Computed values

Task: estimate the r²SCAN result for hexagonal Ca-Rh compound CaRh5 (P6/mmm).
Answer: cell volume V (Z = 1) 100.9 Å³ and volume per atom 16.82 Å³